Computed values

## Zn5Se4Te in R3m
PBEsol results
cell volume (hexagonal axes): 703.0 Å³
number of formula units Z: 3
volume per atom: 23.43 Å³

## Sc2HfPt3 in Cmcm
r2SCAN results
volume of the unit cell (Z = 4): 447.1 Å³

## Sn2Ge3S2Se3 in R3m
r²SCAN+rVV10 results
cell volume V (hexagonal axes): 708.8 Å³
number of formula units Z: 3

## bismuth telluride in R-3m
HSE06+D3 results
conventional cell volume (hexagonal axes, Z = 3): 486.0 Å³

## TiTaO4 in R-3m
MACE-MPA-0 (machine-learned potential) results
unit cell volume (hexagonal axes): 182.2 Å³
number of atoms in the cell: 18

## AlHfTaO6 in P4_2nm
r2SCAN results
unit-cell volume (18 atoms): 198.3 Å³

## ScPb2BiO6 in Amm2
r2SCAN results
unit-cell volume (20 atoms): 293.7 Å³

## C14H8N6Ni2 in C2/c
r²SCAN+rVV10 results
unit cell volume (Z = 4): 1255 Å³

## FeCo7 in P4/mmm
PBEsol results
unit cell volume (Z = 1): 84.17 Å³

## MgSc2SiS6 in R-3
HSE06 results
volume of the unit cell (hexagonal axes, 30 atoms): 582.8 Å³

## PtAg3 in Pm-3m
HSE06 results
cell volume (Z = 1): 67.38 Å³
volume per atom: 16.85 Å³

## ordered Nb0.5Ta0.5Si2 in F222
PET-OMAD-S (machine-learned potential) results
unit cell volume: 345.0 Å³
number of atoms in the cell: 24